Simulation summary

Calculations on Ga1 Pd1 Rh1 Zn1 (space group P4mm, #99) with r2SCAN meta-GGA yield an EFG tensor eigenvalue V$_{zz}$ for Pd of -2.76 ×10²¹ V/m², an asymmetry parameter of the electric field gradient at Pd of 0.00, a Pd quadrupolar coupling magnitude of 44.1 MHz, a max. NQR freq. (Pd) of 13.2 MHz, an EFG tensor eigenvalue V$_{zz}$ for Zn of 1.00 ×10²¹ V/m² and an asymmetry parameter of the electric field gradient at Zn of 0.00. With r2SCAN meta-GGA, we obtain for C1 In2 N1 Ti4 (space group P$\bar{3}$m1, #164) an EFG tensor eigenvalue V$_{zz}$ for In of -23.3 ×10²¹ V/m², an asymmetry parameter of the electric field gradient at In of 0.00, an In quadrupolar coupling magnitude of 435 MHz, a max. NQR freq. (In) of 72.4 MHz, an EFG tensor eigenvalue V$_{zz}$ for C of 0.21 ×10²¹ V/m² and an asymmetry parameter of the electric field gradient at C of 0.00. Calculations on N1 O1 P1 (space group P3$_{2}$, #145) with r2SCAN meta-GGA yield an EFG tensor eigenvalue V$_{zz}$ for P of -7.08 ×10²¹ V/m², an asymmetry parameter of the electric field gradient at P of 0.84, an EFG tensor eigenvalue V$_{zz}$ for O of 14.8 ×10²¹ V/m², an asymmetry parameter of the electric field gradient at O of 0.26, an O quadrupolar coupling magnitude of 9.16 MHz and a max. NQR freq. (O) of 2.71 MHz. With r2SCAN meta-GGA, we obtain for C2 S1 Ti3 (space group P6$_{3}$/mmc, #194) an EFG tensor eigenvalue V$_{zz}$ for C of 0.57 ×10²¹ V/m², an asymmetry parameter of the electric field gradient at C of 0.00, an EFG tensor eigenvalue V$_{zz}$ for S of 2.64 ×10²¹ V/m², an asymmetry parameter of the electric field gradient at S of 0.00, a S quadrupolar coupling magnitude of 4.43 MHz and a max. NQR freq. (S) of 2.22 MHz.